{"formula": "WY₂O₆", "sg": "P4₂/mnm, #136", "case": "He interstitial defect (Heᵢ)", "xc": "r2SCAN", "binding energy of a single interstitial He atom [eV]": -0.70, "relaxation volume of one He interstitial [Å^3]": -16.4, "difference in total cell magnetic moment (with minus without one interstitial He atom) [μ_B]": 0.00}
{"formula": "Re₃ScN₆", "sg": "P6₃22, #182", "case": "He interstitial defect (Heᵢ)", "xc": "r2SCAN", "binding energy of a single interstitial He atom [eV]": -0.82, "relaxation volume of one He interstitial [Å^3]": 2.8, "difference in total cell magnetic moment (with minus without one interstitial He atom) [μ_B]": 0.00}
{"formula": "Sc₄Hf₄C₆Bi", "sg": "P2/m, #10", "case": "He interstitial defect (Heᵢ)", "xc": "r2SCAN", "binding energy of a single interstitial He atom [eV]": -0.42, "relaxation volume of one He interstitial [Å^3]": 2.2, "difference in total cell magnetic moment (with minus without one interstitial He atom) [μ_B]": 0.00}
{"formula": "RuCrCa₆N₆", "sg": "R3, #146", "case": "He interstitial defect (Heᵢ)", "xc": "r2SCAN", "binding energy of a single interstitial He atom [eV]": -0.62, "relaxation volume of one He interstitial [Å^3]": 2.0}